DFT results

Nb$_2$V$_3$Fe in R$\bar{3}$m, no. 166, Zn at the Fe position, 1 in 4
functional: r²SCAN
density of states within about 0.4 eV of the Fermi level: 0.913 states/eV per atom

NbWRu6Si4 in I4/mmm, -0.5% uniaxial strain along [001]
functional: HSE
density of states within about 0.4 eV of the Fermi level: 0.346 states/eV per atom

NbMnFeGa in P$\bar{4}$3m, no. 215, on the lattice of VMnFeGa
functional: GGA-PBEsol
remark: doubtful
density of states within about 0.4 eV of the Fermi level: 0.853 states/eV per atom

PdAl$_2$ in Fm$\bar{3}$m, no. 225, Ca at the Pd position, 5% Ca
functional: r²SCAN
density of states within about 0.4 eV of the Fermi level: 0.333 states/eV per atom